Simulation summary

Formula & Space group & System & Method & Remark & Result & measured \\
\hline
Al3Co & #63 & - & r2SCAN & - & bulk modulus 127 GPa & - \\
NbW3 & #223 & - & r2SCAN & - & bulk modulus 272 GPa & - \\
CuRu2Zr3 & #123 & - & r2SCAN & - & interband ε2 (0.5 eV) 48; interband ε2 (0.75 eV) 36; interband ε2 (1 eV) 33; interband ε2 (1.25 eV) 33; interband ε2 (1.5 eV) 34; interband ε2 (2 eV) 21 & - \\
GaN & - & S replacing N (SN), under the most favorable growth conditions for the defect & r²SCAN with HSE06 band edges & further charges may be stable & formation energy with Fermi level at valence band top (charge 0) 2.57 eV & - \\
LaHO & P4/nmm & - & r²SCAN+rVV10 & - & bulk modulus 104 GPa & - \\
AgGaTe2 & I-42d & - & HSE06 & - & calculated least direct gap 1.18 eV; calculated band gap with spin-orbit coupling 0.96 eV & band gap = 1.31 eV (chalcopyrite, 300 K, direct), band gap = 1.32 eV (chalcopyrite, 300 K) \\
MgSe8Ta4 & #194 & - & r2SCAN & - & plasma frequency 1.24 eV; rms Fermi velocity 2.36 ×10⁵ m/s; resistivity times mean free path 84.2 ×10⁻¹⁶ Ω m²; lowest plasma frequency 1.19 eV; highest plasma frequency 1.35 eV; resistivity times mean free path along best axis 82.4 ×10⁻¹⁶ Ω m² & - \\
Al2MoO6 & #136 & H interstitial (H_i) & r²SCAN with HSE06 band edges & further charges may be stable & unpaired electrons (charge +1) 0.00; unpaired electrons (charge 0) 1 & - \\
o-HfO2 & #29 & complex formed by Si replacing Hf and Mg replacing Hf (SiHf–MgHf) & PBE0 & the host may rearrange around Mg_Hf–Si_Hf(0) & transition level above valence band (0/-2) 2.18 eV & - \\
CoRhZr2 & #31 & - & r2SCAN & metallic, and in good metals electrons carry most of the heat & bulk over shear modulus 3.26; longitudinal sound speed 4.93 km/s; transverse sound speed 2.30 km/s; mean sound speed 2.59 km/s; Debye temperature 298 K; minimum lattice thermal conductivity 0.79 W/(m K) & - \\
CuIrS4 & P21/c & 193Ir Mössbauer spectrum & r2SCAN & - & isomer shift against Ir metal (Ir) -0.87 mm/s & - \\
BaBi2S4 & #9 & - & r²SCAN+rVV10 & - & bulk over shear modulus 1.98; longitudinal sound speed 2.80 km/s; transverse sound speed 1.54 km/s; mean sound speed 1.72 km/s; Debye temperature 170 K; minimum lattice thermal conductivity 0.36 W/(m K) & - \\
Li3S4Sb & #121 & - & r2SCAN & - & mean Bader basin volume (Li) 3.7 Å³; mean Bader basin volume (Sb) 19.1 Å³; mean Bader basin volume (S) 36.0 Å³ & - \\
Pd3Au4Al4 & Immm & - & r2SCAN & - & colour CIELAB (L*) 80; colour CIELAB (a*) -4; colour CIELAB (b*) 3; colour CIELAB (C*) 5 & - \\
ordered TaPtIn0.5Ga0.5 & #115 & - & r2SCAN & - & shear modulus 76 GPa; Young's modulus 201 GPa & - \\
KMgP (001) & #129 & - & r2SCAN & - & surface energy 0.18 J/m2 & - \\